DFT results

[MACE-MPA-0+D3(BJ) (machine-learned potential)] Hf₃S₄Se₂ (#157): cell volume V = 200.9 Å³, number of atoms in the cell = 9
[r²SCAN+rVV10] V₄Nb₈Ta₃MnS₈ (#99): cell volume V (24 atoms) = 391.2 Å³
[DFT (r2SCAN)] Nb₅V₄ (#139): cell volume V = 287.3 Å³, number of formula units Z = 2
[DFT (PBEsol)] Ca2HfZrO6 (C2/m): cell volume V (20 atoms) = 247.1 Å³
[DFT (PBEsol)] NaB₆C (#38): cell volume V = 255.6 Å³, number of atoms in the cell = 32
[PBE+D3(BJ)] 1T-SnSSe: cell volume V = 72.15 Å³, number of formula units Z = 1
[MACE-MPA-0 (machine-learned potential)] PtMo (#38): cell volume V (Z = 6) = 186.2 Å³
[DFT (PBE)] ε-zirconium dihydride: cell volume V (6 atoms) = 55.14 Å³
[PET-OMAD-S (machine-learned potential)] WTi₂CaO₈ (#12) (remark: doubtful: it relaxed to a cell whose proportions differ from the given one's by over 8%): cell volume V (Z = 2) = 278.8 Å³
[DFT (PBEsol)] W₂SrO₆ (#12): cell volume V (Z = 2) = 249.4 Å³, volume per atom = 13.86 Å³
[DFT (r2SCAN)] OsU (#221): cell volume V = 39.40 Å³, number of atoms in the cell = 2
[DFT-LDA] platinum(II) sulfide (#131): cell volume V (Z = 2) = 71.51 Å³